Experimentally, Zn(OH)2 (P212121) has a formation enthalpy of -153.5 kcal/mol (I, 298 K, stable form). epsilon-zinc(II) hydroxide was studied in r²SCAN+rVV10, where its energy of formation equals -1.3 eV per atom.

Within PBEsol, HfTiN2 (P-6m2) is found to have an energy of formation of -1.8 eV per atom.